Computed values

Within r2SCAN+rVV10, MgHg2CdTe4 (No. 121) is found to have a computed band gap of 0.72 eV.
Within hybrid DFT (HSE06), monoclinic InSe (No. 12) is found to have a computed band gap of 1.58 eV. When InSe (γ) is measured, the band gap is 1.25 eV (direct, bulk).